First-principles data

ZrTi2Ni4As4 (space group Pm, monoclinic) / HSE06+SOC / undoped conductivity over relaxation time (third, 300 K) 12 ×10¹⁸ per Ω m s / undoped conductivity over relaxation time (third, 600 K) 14 ×10¹⁸ per Ω m s / undoped conductivity over relaxation time (third, 900 K) 16 ×10¹⁸ per Ω m s
TaRhSi (space group Pnma, orthorhombic) / r2SCAN+SOC (remark: The undoped crystal's own electrons and holes change the coefficient by 10 μV/K or more up to 10²¹ per cm³ at 300 K, up to 10²¹ at 600 K and up to 10²¹ at 900 K, and the second set's often at heavier doping and lower temperature too. Those values hang on the overlap, and on giving electrons and holes the same relaxation time. HSE06 gives these bands no gap) / undoped conductivity over relaxation time (c, 300 K) 44 ×10¹⁸ per Ω m s / undoped conductivity over relaxation time (c, 600 K) 43 ×10¹⁸ per Ω m s / undoped conductivity over relaxation time (c, 900 K) 44 ×10¹⁸ per Ω m s